DFT results

[PBEsol+DMFT at 600 K with a fixed double counting] AlCo6Fe5 (space group Immm): minimum of the magnetic-ion character at the VBM and at the CBM (DMFT, 0 if gapless or if the gap is set by a wide band) = 0.00 %, DMFT lasting moment m averaged over the Fe sites = 2.45 μB
[PBEsol+DMFT at 600 K] Mg3MnO4 (space group Pm-3m), double counting: following, bands: pbesol, kelvin: 600: minimum of the magnetic-ion character at the VBM and at the CBM (DMFT, 0 if gapless or if the gap is set by a wide band) = 0.00 %
[r²SCAN+DMFT at 600 K with a fixed double counting] Fe3La4Ru (space group R-3m), double counting: fixed, bands: r2scan, kelvin: 600: minimum of the magnetic-ion character at the VBM and at the CBM (DMFT, 0 if gapless or if the gap is set by a wide band) = 0.00 %
[r²SCAN+DMFT at 600 K] MoN9 (space group I4/m), double counting: following, bands: r2scan, kelvin: 600: minimum of the magnetic-ion character at the VBM and at the CBM (DMFT, 0 if gapless or if the gap is set by a wide band) = 0.00 %
[r²SCAN+DMFT at 600 K with a fixed double counting] AlNi4Si3 (space group R3): minimum of the magnetic-ion character at the VBM and at the CBM (DMFT, 0 if gapless or if the gap is set by a wide band) = 0.00 %
[r²SCAN+DMFT at 600 K with a fixed double counting] Co4Si7 (space group R-3m), double counting: fixed, bands: r2scan, kelvin: 600: minimum of the magnetic-ion character at the VBM and at the CBM (DMFT, 0 if gapless or if the gap is set by a wide band) = 0.00 %